Computed values

Compound & Symmetry & Functional & Remark & Result \\
\hline
H2 Mn1 O5 P1 & Cc & r²SCAN+U+rVV10 & - & total spin moment per formula unit 0.00 μB \\
Hf1 Nb2 O8 Ti1 & Cmm2 & LAK & another spin order may be lower & total spin moment 2.00 μB per formula unit \\
Hf2 La2 O7 & P2_1 & DFT-r2SCAN & - & net magnetic moment per formula unit 0.00 μB \\
Al1 C1 Fe3 & R-3m & DFT-r2SCAN & - & total magnetic moment per formula unit 0.00 μB \\
Au1 Co3 O6 & P-1 & r²SCAN+U & the magnetic order is undecided & total magnetic moment 0.1 μB/formula unit \\
Ga3 Si2 Ti1 & P4/mbm & DFT-r2SCAN & - & magnetic moment per formula unit 0.00 μB \\
Fe1 Sb1 Sc4 & C2/c & DFT-r2SCAN & - & net magnetic moment per formula unit 0.81 μB \\
Cl8 Cs1 Mn2 Sb1 & R32 & r²SCAN+U+rVV10 & - & magnetic moment 0.00 μB per formula unit \\
Ge2 Sb1 Te4 & R-3m & rev-vdW-DF2 & - & net moment 0.00 μB/formula unit \\
bismuthinite (Bi2S3) & Pnma & DFT-r2SCAN & - & net magnetic moment 0.00 μB/formula unit \\
Co1 Cu2 Ni4 & C2/m & DFT-PBEsol & another spin order may be lower & magnetic moment 3.64 μB/formula unit \\
Al1 Cl4 I3 & Pmn2_1 & r²SCAN+rVV10 & - & total spin moment per formula unit 0.00 μB \\
C14 TaFe2 & - & B3LYP & - & total magnetic moment 4.76 μB/formula unit \\
In2 O6 Ru1 & I-42m & DFT-r2SCAN & - & total spin moment 0.00 μB per formula unit \\
Cr1 La1 O4 & I4_1/amd & r²SCAN+U & - & net magnetic moment 0.00 μB per formula unit \\
Fe1 Te2 & Pa-3 & DFT-r2SCAN & - & net moment 0.00 μB/formula unit \\
Hf6Rh3Au4Sn7 & R3 & DFT-r2SCAN & - & total magnetic moment 0.00 μB per formula unit \\
Cu2 Eu1 Ga2 & P4/nmm & DFT-PBEsol & another spin order may be lower & total spin moment 6.90 μB/formula unit \\
thortveitite-type Lu2Si2O7 & - & DFT-r2SCAN & - & total spin moment 0.00 μB/formula unit \\
Ba1 Se2 Tl2 & R-3m & optB88-vdW & - & total spin moment 0.00 μB per formula unit \\
In1 Na1 S4 Y2 & P2/m & r²SCAN+rVV10 & - & total magnetic moment per formula unit 0.00 μB \\
As1 C2 Th2 & C2/c & DFT-r2SCAN & - & net moment per formula unit 0.00 μB \\
Al1 F1 Li6 Mo1 O7 & F-43m & DFT-r2SCAN & - & net magnetic moment 0.00 μB/formula unit \\
Mn3 S4 & P-1 & DFT-r2SCAN & - & magnetic moment 0.00 μB/formula unit \\
Rb2Hf2O5 & C2/m & DFT-r2SCAN & - & total magnetic moment 0.00 μB/formula unit \\
α-ZrNI & - & vdW-DF3-opt2 & - & total magnetic moment 0.00 μB/formula unit \\
As2 Ni1 & Pbca & DFT-r2SCAN & - & total spin moment per formula unit 0.00 μB \\
Li7Al3O8 & P-1 & DFT-r2SCAN & - & total spin moment 0.00 μB/formula unit \\
TaSbS4 & C2/m & r²SCAN+rVV10 & - & total magnetic moment per formula unit 0.00 μB \\
Cl4 Hg6 Pt1 & C2/m & r²SCAN+rVV10 & - & total magnetic moment 0.00 μB/formula unit \\
CaMg2CrSe4 & Fmmm & DFT-r2SCAN & not the ground state & total magnetic moment 0.00 μB per formula unit \\
In1 Mg1 Si1 & I4/mmm & DFT-r2SCAN & - & total spin moment per formula unit 0.00 μB \\